DFT results

compound  symmetry  system  method  mean NN distance [Å]  average distance from the Ru site to its 6 nearest neighbors [Å]
pyrite-type RuS2  Pa-3  on the lattice of CuS2  PBEsol  2.297  2.389